Calculated properties

Crystal	Symmetry	Case	Theory	Remark	Result	expt.
Ge1 In4 S4	Pa-3, no. 205	electron carriers	r2SCAN+SOC	-	Seebeck coefficient at 600 K and a carrier concentration of 1e+18 cm⁻³ -358 uV/K; Seebeck coefficient at 600 K and a carrier concentration of 1e+19 cm⁻³ -174 uV/K; Seebeck coefficient at 600 K and a carrier concentration of 1e+20 cm⁻³ -54 uV/K	-
Pd2 Pt1 Y5	I4/mcm, no. 140	-	r2SCAN	-	total spin moment (SOC included) 0.91 μB per formula unit	-
Au1 Co2 Ge4	R-3m, no. 166	-	r2SCAN	-	η_Q(Co) 0.00	-
ordered K2Te0.5Se0.5	P4/mmm, no. 123	-	vdW-DF-cx	-	lowest Γ-point phonon frequency excluding acoustic modes (imaginary reported as negative) 65.23 cm⁻¹	-
ordered Cd0.25Zn0.75S	Amm2, no. 38	ε_biax = +1.6% in the (001) plane	PBEsol	-	lowest Γ-point phonon frequency excluding acoustic modes (imaginary reported as negative) 52.53 cm⁻¹; average electronic part of the relative permittivity 6.214; n_avg (long-wavelength limit, mean over directions) 2.493	-
melt-quenched amorphous Si0.43N0.31H0.26 (density 1.986 g/cm³)	-	-	r2SCAN+rVV10	a learned potential made the glass; this method failed its lab check; its conductivities tend to be low	k_AF (T = 600 K) 0.722 W/(m K)	-
Al2 O3	C2/c, no. 15	-	r2SCAN shifted to the HSE06 gap	-	static index of refraction (electronic only) 1.58; optical permittivity ε_opt 2.49; RI at 589 nm 1.59; long-wavelength birefringence 0.026; birefringence Δn at 589 nm 0.026; Abbe number V_d 76	Al2 O3 (corundum, R-3c): size of the birefringence 0.008 (single crystal, visible); Al2 O3 (phase not stated): electronic permittivity 3.05; Al2 O3 (sapphire, R-3c): refractive index 1.76 (birefringent)
Al1 Ga2 Y2	Immm, no. 71	-	r2SCAN	-	ρ × λ (worst axis) 28.6 ×10⁻¹⁶ Ω m²; spin polarisation of the current -12 %	-
Ga2 Ge4 Ir4 Sr1	I-42m, no. 121	-	PBEsol	-	single-crystal elastic constant C44 102.8 GPa; Voigt-Reuss-Hill Poisson ratio ν_VRH 0.263; v_L (polycrystal) 4.964 km s⁻¹; transverse sound velocity v_t of the polycrystalline aggregate 2.816 km s⁻¹; elastic-constant Debye temperature T_D 355.9 K	-
Cu1 O16 W4 Zn3	P2, no. 3	-	r2SCAN	elastically unstable	mass density 7.91 g/cm³	-
Ca3Mg11	Immm	-	r2SCAN	-	C44 12.9 GPa; C55 17.3 GPa; C66 19.7 GPa	-
Ba6Ag2As	P21/c	-	r2SCAN	-	formation enthalpy -0.42 eV atom⁻¹	-
Cr1 Rh2 Sb1	I4/mmm, no. 139	-	r2SCAN	-	mean atoms-in-molecules (AIM) charge on Rh -0.62 e; mean atoms-in-molecules (AIM) charge on Cr 0.91 e; mean atoms-in-molecules (AIM) charge on Sb 0.34 e	-
Ag3NbSe2S2	Cmm2	W on Nb's site	r2SCAN+rVV10 with HSE06 band edges	-	(+1/0) defect level above the top of the valence band 1.09 eV; (+1/0) defect level below the bottom of the conduction band 1.19 eV; (0/-1) defect level above the top of the valence band 2.02 eV; (0/-1) defect level below the bottom of the conduction band 0.26 eV	-
Bi4 Ca1 O8	P-1, no. 2	-	r2SCAN	-	formation enthalpy -1.41 eV atom⁻¹	-
cubic LaSn3(100)/delafossite PtCoO2(0001) stack	-	-	r2SCAN+rVV10	-	work of separation W_sep 4.58 J/m²; shortest distance across the interface 2.56 angstrom; contact potential difference (CPD) -1.86 eV	-